{"compound": "C24H30O18P6Tb2", "space_group": "P-1", "method": "r2SCAN+rVV10", "mean atoms-in-molecules (AIM) basin volume for Tb [Å^3]": 14.3, "mean atoms-in-molecules (AIM) basin volume for H [Å^3]": 5.5, "mean atoms-in-molecules (AIM) basin volume for C [Å^3]": 10.6, "mean atoms-in-molecules (AIM) basin volume for P [Å^3]": 3.5, "mean atoms-in-molecules (AIM) basin volume for O [Å^3]": 18.1}
{"compound": "C2H2O4Pb", "space_group": "P212121", "method": "r2SCAN+rVV10", "mean atoms-in-molecules (AIM) basin volume for Pb [Å^3]": 21.4, "mean atoms-in-molecules (AIM) basin volume for H [Å^3]": 5.2, "mean atoms-in-molecules (AIM) basin volume for C [Å^3]": 5.8, "mean atoms-in-molecules (AIM) basin volume for O [Å^3]": 14.8}
{"compound": "Ca2In3Ge2", "space_group": "Cmmm", "method": "r²SCAN", "mean atoms-in-molecules (AIM) basin volume for Ca [Å^3]": 14.9, "mean atoms-in-molecules (AIM) basin volume for In [Å^3]": 30.4, "mean atoms-in-molecules (AIM) basin volume for Ge [Å^3]": 28.1}
{"compound": "Ir3B2", "space_group": "Fdd2", "method": "r²SCAN", "mean atoms-in-molecules (AIM) basin volume for Ir [Å^3]": 15.8, "mean atoms-in-molecules (AIM) basin volume for B [Å^3]": 5.9}